Calculated properties

Cs6Au2IBr3 (space group C2); PET-MAD-S 1.6+D3(BJ) (machine-learned potential); cell volume V (24 atoms) 1157 Å³